First-principles data

Compound  Symmetry  Theory  Result
rock-salt MgTe  -  DFT-HSE06  unit cell volume 209.0 Å³; number of atoms in the cell 8
GaLaAgCa  No. 216  OFR2  unit cell volume (Z = 4) 403.1 Å³
SnSi2CGe2  No. 156  PET-OMat-S (machine-learned potential)  unit cell volume (Z = 2) 240.0 Å³
Al4PtCaGe2  No. 166  DFT-PBEsol  unit cell volume (hexagonal axes) 470.7 Å³; number of atoms in the cell 24; volume per atom 19.61 Å³
RbCuO2  Cmcm  r2SCAN+U+rVV10  unit cell volume (16 atoms) 302.2 Å³; volume per atom 18.89 Å³
HZnOF  No. 62  DFT-HSE06  unit cell volume (Z = 4) 153.3 Å³; volume per atom 9.582 Å³
Sn2LiSi4  No. 38  DFT (LDA)  unit cell volume (Z = 2) 281.2 Å³; volume per atom 20.09 Å³
Ni2ZrCN4  Pmm2  r2SCAN+rVV10  unit cell volume 1225 Å³; number of atoms in the cell 80
Cr3Al4  I4/mmm  DFT-PBEsol  unit cell volume 185.1 Å³; number of atoms in the cell 14; volume per atom 13.22 Å³
Ga12AuPtSr2  No. 139  HSE03  unit cell volume 642.5 Å³; number of atoms in the cell 32; volume per atom 20.08 Å³
Sn2VTiS8  No. 10  rev-vdW-DF2  unit cell volume 246.8 Å³; number of atoms in the cell 12
Al2GaSbAs2  No. 156  PET-OMAD-S (machine-learned potential)  unit cell volume (Z = 1) 149.2 Å³
Ga2H3P3O9  No. 176  DFT-r2SCAN  unit cell volume (34 atoms) 396.1 Å³; volume per atom 11.65 Å³
AuCl3  P21/c  PET-OMAD-S+D3(BJ) (machine-learned potential)  unit cell volume 378.8 Å³; number of formula units Z 4
CuSnO2  P4/nmm  rev-vdW-DF2  unit cell volume (8 atoms) 117.6 Å³; volume per atom 14.70 Å³
La3As2S  Immm  GAM  unit cell volume (Z = 2) 353.5 Å³